1. Sb38S62 glass (at.%): r²SCAN+rVV10 mass density (ρ) 3.982 g/cm^3, mean bond distance 2.494 Å, energy of formation -0.182 eV atom⁻¹
2. BeZnGe2As4 [I-42m, tetragonal]: DFT-r2SCAN root-mean-square displacement of Be along one axis at 298 K 0.095 Å, root-mean-square displacement of Zn along one axis at 298 K 0.097 Å, root-mean-square displacement of Ge along one axis at 298 K 0.083 Å, root-mean-square displacement of As along one axis at 298 K 0.082 Å